1. AgCuIn2S4 [No. 82]: r2SCAN vibrational contribution to the entropy at 50 K 48.0 J/(mol K), vibrational contribution to the entropy at 100 K 112.0 J/(mol K), vibrational contribution to the entropy at 200 K 212.8 J/(mol K), vibrational contribution to the entropy at 298 K 284.0 J/(mol K), vibrational contribution to the entropy at 600 K 417.6 J/(mol K), vibrational contribution to the entropy at 1000 K 517.6 J/(mol K)
2. Ca2GeO4 [Pnma]: r2SCAN vibrational contribution to the entropy at 50 K 6.3 J/(mol K), vibrational contribution to the entropy at 100 K 30.1 J/(mol K), vibrational contribution to the entropy at 200 K 86.1 J/(mol K), vibrational contribution to the entropy at 298 K 134.4 J/(mol K), vibrational contribution to the entropy at 600 K 239.4 J/(mol K), vibrational contribution to the entropy at 1000 K 324.8 J/(mol K)
3. AgCuF3 [No. 2]: r2SCAN vibrational contribution to the entropy at 50 K 22.0 J/(mol K), vibrational contribution to the entropy at 100 K 58.0 J/(mol K), vibrational contribution to the entropy at 200 K 117.0 J/(mol K), vibrational contribution to the entropy at 298 K 159.5 J/(mol K), vibrational contribution to the entropy at 600 K 241.5 J/(mol K), vibrational contribution to the entropy at 1000 K 304.0 J/(mol K)
4. CuCoGaO4 [Imma]: r2SCAN+U vibrational contribution to the entropy at 50 K 4.2 J/(mol K), vibrational contribution to the entropy at 100 K 22.4 J/(mol K), vibrational contribution to the entropy at 200 K 72.8 J/(mol K), vibrational contribution to the entropy at 298 K 120.4 J/(mol K), vibrational contribution to the entropy at 600 K 225.4 J/(mol K), vibrational contribution to the entropy at 1000 K 310.8 J/(mol K)